- triclinic TaNbAs$_2$P$_2$ in No. 1: HISS TaNbAs$_4$–TaNbP$_4$ mixing energy (Cm endmembers as reference) 21.00 meV per atom